Simulation summary

## HfInZnZr (space group I4/mmm, no. 139)
DFT-LDA results
remark: doubtful: it includes the strain energy of another functional's geometry
excess enthalpy over a mechanical mixture of P4/mmm Zr2ZnIn and P4/mmm Hf2ZnIn: -2.771 meV atom⁻¹